{"formula": "tetragonal Sn (110)/tetragonal Mo2B (211), lattice match 2", "xc": "r2SCAN+rVV10", "work of separation per unit area [J m-2]": 2.67, "shortest nearest-neighbour distance across the interface [Å]": 2.36, "work function of Sn minus that of Mo2B [eV]": -0.273}
{"formula": "orthorhombic Cs2S (001)/rhombohedral TeO3 (10-11)", "xc": "r2SCAN+rVV10", "work of separation per unit area [J m-2]": 2.17, "shortest nearest-neighbour distance across the interface [Å]": 1.52, "interface dipole [eV]": -3.08}
{"formula": "cubic PrCd (100)/tetragonal SrTiN2 (001)", "xc": "r2SCAN+rVV10", "remark": "this method failed a lab check: work of separation", "work of separation per unit area [J m-2]": 1.76}
{"formula": "Fm-3m CeO2(111) on I4/mmm Bi2O2Se(101)", "xc": "r2SCAN+rVV10", "work of separation per unit area [J m-2]": 0.41, "shortest nearest-neighbour distance across the interface [Å]": 2.56, "interface dipole [eV]": 0.06}
{"formula": "trigonal La2O3 (0001)/monoclinic La2SiO5 (100)", "xc": "r2SCAN+rVV10", "work of separation per unit area [J m-2]": 1.08, "shortest nearest-neighbour distance across the interface [Å]": 2.34, "interface dipole [eV]": 1.08}
{"formula": "orthorhombic FeAs2 (010)/orthorhombic Ta3N5 (110)", "xc": "r2SCAN+rVV10", "work of separation per unit area [J m-2]": 0.631, "shortest nearest-neighbour distance across the interface [Å]": 1.84, "interface dipole [eV]": 0.602}
{"formula": "cubic Ti2C (110)/W (110) [Im-3m], lattice match 2", "xc": "r2SCAN+rVV10", "work of separation per unit area [J m-2]": 4.41, "shortest nearest-neighbour distance across the interface [Å]": 2.19}
{"formula": "tetragonal Ni3P (110)/tetragonal Hf2Si (001)", "xc": "r2SCAN+rVV10", "work of separation per unit area [J m-2]": 4.10, "shortest nearest-neighbour distance across the interface [Å]": 2.44, "work function of Ni3P minus that of Hf2Si [eV]": 0.551}
{"formula": "orthorhombic GeAsSe (001)/cubic Xe (111)", "xc": "r2SCAN+rVV10", "work of separation per unit area [J m-2]": 0.146, "shortest nearest-neighbour distance across the interface [Å]": 3.97, "interface dipole [eV]": 0.0825}
{"formula": "monoclinic Ni3Sn4 (20-1)/tetragonal HfSiO4 (100)", "xc": "r2SCAN+rVV10", "remark": "this method failed a lab check: work of separation", "work of separation per unit area [J m-2]": 0.61}
{"formula": "tetragonal AgTaF6 (110)/cubic PbTiO3 (110)", "xc": "r2SCAN+rVV10", "work of separation per unit area [J m-2]": 0.99, "shortest nearest-neighbour distance across the interface [Å]": 1.86, "interface dipole [eV]": 1.90}
{"formula": "orthorhombic CoB (110)/cubic MgAl2O4 (110)", "xc": "r2SCAN+rVV10", "remark": "this method failed a lab check: work of separation", "work of separation per unit area [J m-2]": 1.76}
{"formula": "tetragonal RuO2 (110)/monoclinic Ag2ZnSiS4 (010)", "xc": "r2SCAN+rVV10", "remark": "this method failed a lab check: work of separation", "work of separation per unit area [J m-2]": 1.12}
{"formula": "orthorhombic Si2N2O (110)/rhombohedral Sb2Te2Se (0001)", "xc": "r2SCAN+rVV10", "work of separation per unit area [J m-2]": 0.525, "shortest nearest-neighbour distance across the interface [Å]": 2.68, "interface dipole [eV]": 1.30}
{"formula": "Pm-3m LiTl(110) on R3m GeTe(11-20)", "xc": "r2SCAN+rVV10", "remark": "this method failed a lab check: work of separation", "work of separation per unit area [J m-2]": 0.89}
{"formula": "cubic ZnSe (110)/cubic MgAl2O4 (110)", "xc": "r2SCAN+rVV10", "work of separation per unit area [J m-2]": 1.00, "shortest nearest-neighbour distance across the interface [Å]": 1.97, "interface dipole [eV]": 0.960}
{"formula": "hexagonal AlN (11-20)/cubic SiGe (110)", "xc": "r2SCAN+rVV10", "work of separation per unit area [J m-2]": 1.93, "shortest nearest-neighbour distance across the interface [Å]": 1.79, "interface dipole [eV]": -1.22}
{"formula": "tetragonal Sn (100)/cubic CuAu3 (111)", "xc": "r2SCAN+rVV10", "work of separation per unit area [J m-2]": 1.61, "shortest nearest-neighbour distance across the interface [Å]": 2.73, "work function of Sn minus that of CuAu3 [eV]": -0.865}
{"formula": "cubic NdZn (110)/tetragonal ZnF2 (100)", "xc": "r2SCAN+rVV10", "remark": "this method failed a lab check: work of separation", "work of separation per unit area [J m-2]": 1.73}
{"formula": "P42/nmc ZrO2(100) on P21/m ZrS3(001), fit 2", "xc": "r2SCAN+rVV10", "work of separation per unit area [J m-2]": 0.429, "shortest nearest-neighbour distance across the interface [Å]": 2.98, "interface dipole [eV]": 0.329}
{"formula": "orthorhombic Cu3Sn (100)/TiSi2 (001) [Fddd]", "xc": "r2SCAN+rVV10", "work of separation per unit area [J m-2]": 2.56, "shortest nearest-neighbour distance across the interface [Å]": 2.40, "work function of Cu3Sn minus that of TiSi2 [eV]": 1.10}
{"formula": "tetragonal RuO2 (110)/orthorhombic Cu2HgSiSe4 (010)", "xc": "r2SCAN+rVV10", "remark": "this method failed a lab check: work of separation", "work of separation per unit area [J m-2]": 1.00}
{"formula": "cubic Ba3SnO (100)/tetragonal MnPt (001)", "xc": "r2SCAN+rVV10", "work of separation per unit area [J m-2]": 2.41, "shortest nearest-neighbour distance across the interface [Å]": 2.79, "work function of Ba3SnO minus that of MnPt [eV]": -2.28}
{"formula": "cubic Rh (111)/trigonal HfS2 (0001)", "xc": "r2SCAN+rVV10", "remark": "this method failed a lab check: work of separation", "work of separation per unit area [J m-2]": 1.48}
{"formula": "Pt (001)/CdF2 (110) (fluorite structure) interface", "xc": "r2SCAN+rVV10", "remark": "this method failed a lab check: a work of adhesion's change between two substrates", "interface separation energy [J m-2]": 1.06, "W_adh (upper limit 2 × metal surface energy) [J m-2]": 1.06, "equilibrium wetting angle θeq [degrees]": 125}
{"formula": "orthorhombic CaSO4 (001)/orthorhombic MgTe2O5 (010), lattice match 2", "xc": "r2SCAN+rVV10", "work of separation per unit area [J m-2]": 0.867, "shortest nearest-neighbour distance across the interface [Å]": 2.07, "interface dipole [eV]": 0.502}
{"formula": "cubic PrCd (110)/cubic BP (110)", "xc": "r2SCAN+rVV10", "remark": "this method failed a lab check: work of separation", "work of separation per unit area [J m-2]": 2.18}
{"formula": "hexagonal Hf (0001)/orthorhombic NiGe (001)", "xc": "r2SCAN+rVV10", "work of separation per unit area [J m-2]": 4.09, "shortest nearest-neighbour distance across the interface [Å]": 2.59, "work function of Hf minus that of NiGe [eV]": -0.0337}
{"formula": "orthorhombic Sr3SiO (100)/cubic InP (110)", "xc": "r2SCAN+rVV10", "work of separation per unit area [J m-2]": 1.32, "shortest nearest-neighbour distance across the interface [Å]": 2.52}
{"formula": "cubic LaAlO3 (110)/tetragonal SnO2 (110), lattice match 2", "xc": "r2SCAN+rVV10", "work of separation per unit area [J m-2]": 1.51, "shortest nearest-neighbour distance across the interface [Å]": 1.85, "interface dipole [eV]": -1.74}
{"formula": "rhombohedral NaLuS2 (0001)/tetragonal Bi2O2Se (101)", "xc": "r2SCAN+rVV10", "work of separation per unit area [J m-2]": 1.09, "shortest nearest-neighbour distance across the interface [Å]": 2.28, "interface dipole [eV]": -1.65}
{"formula": "R-3m Sr2NBr(10-14) on F-43m GaAs(110)", "xc": "r2SCAN+rVV10", "work of separation per unit area [J m-2]": 0.743, "shortest nearest-neighbour distance across the interface [Å]": 1.89, "interface dipole [eV]": -1.95}